{"compound": "SbTaC2", "space_group": "R3m, No. 160", "method": "PBE+D3(BJ)", "volume of the conventional unit cell (hexagonal axes, 12 atoms) [Å³]": 217.4}
{"compound": "InAlNSb", "space_group": "Pmm2, No. 25", "method": "PBE", "volume of the conventional unit cell [Å³]": 84.88, "number of atoms in the cell": 4}